Computed values

Within DFT (PBEsol), ordered Cd₀.₂₅Hg₀.₇₅S (space group No. 215) (biaxially strained by -1.5% in the (110) plane) is found to have an energy relative to the unstrained cell of 3.091 meV/atom and a mean in-plane stress, positive in tension of -1.246 GPa.
an ordered Hg₀.₅Zn₀.₅S(010) slab (space group No. 8) (t_film = 7.9 Å) was studied in DFT (PBEsol), where its surface energy equals 0.3 J/m2.
Within r2SCAN+rVV10, Ba₄SnTeI₂ (space group No. 10) is found to have an electrons per atom (filled shells, Ba 5p) of 6.0, a band centre from the Fermi level (filled shells, Ba 5p) of -14.41 eV, an electrons per atom (filled shells, Sn 5s) of 1.7, a band centre from the Fermi level (filled shells, Sn 5s) of -6.05 eV, an electrons per atom (filled shells, Sn 5p) of 4.5 and a band centre from the Fermi level (filled shells, Sn 5p) of -0.58 eV.
Within r2SCAN+rVV10 and r2SCAN, MgCd₂Te₃ (space group No. 9) is found to have a largest shear thickness coupling k2 of 0.9 %, a largest clamped film e31f of 0.13 C/m² and a largest harvesting figure of 0.2 GPa.
Y₅AuTe₄ (space group No. 87) was studied in r2SCAN+rVV10 (remark: metallic, and in good metals electrons carry most of the heat), where its bulk over shear modulus equals 1.76, its longitudinal sound speed equals 4.04 km/s, its transverse sound speed equals 2.30 km/s, its mean sound speed equals 2.56 km/s, its Debye temperature equals 249 K and its minimum lattice thermal conductivity equals 0.51 W/(m K).
NaAgMnBr₆ (space group No. 149) was studied in hybrid DFT (HSE06), where its sizes of the largest moments within atomic spheres (Mn) equals 4.47 μB, its sizes of the largest moments within atomic spheres (Ag) equals 0.45 μB and its sizes of the largest moments within atomic spheres (Br) equals 0.17 μB.
Pd₂AgZn₂ (space group No. 127) was studied in DFT (r2SCAN), where its interband ε2 (0.5 eV) equals 66, its interband ε2 (0.75 eV) equals 35, its interband ε2 (1 eV) equals 21, its interband ε2 (1.25 eV) equals 14, its interband ε2 (1.5 eV) equals 11 and its interband ε2 (2 eV) equals 9.7.
CuI2Br4 (space group P1) was studied in r2SCAN+rVV10, where its volume equals 31 Å³/atom.